First-principles data

LiBeSb (space group P6$_{3}$mc) was studied in GGA-PBEsol, where its ρ equals 4.63 g/cm³.

Within r²SCAN, BOF (space group Pmn21) is found to have an ε$_{∞}$ of 2.30.

rutile SnO2 (space group P42/mnm) (+1.5% biaxial strain in the (001) plane) was studied in GGA-PBEsol, where its a equals 4.845 Å, its c equals 3.184 Å, its ρ equals 6.697 g/cm³, its average nearest-neighbor distance ⟨d$_{NN}$⟩ equals 2.073 Å, its minimum first-shell distance around Sn equals 2.073 Å and its d$_{max}$ from Sn to its first coordination shell equals 2.099 Å. When unstrained SnO2 (rutile, P42/mnm) is measured, a = 4.74, c = 3.188 Å and the density is 6.85 g/cm³.

Within r²SCAN, CsKAu (space group Pnma) is found to have a plasma energy (minimum over polarisation directions) of 1.90 eV, a flat-surface solar absorptance of 60 %, a plasmonic figure of merit −ε′/ε″ at 633 nm of 1.03, an optical reflectivity at a wavelength of 633 nm of 54 % and a visible light transmittance of a film 10 nm thick of 85 %.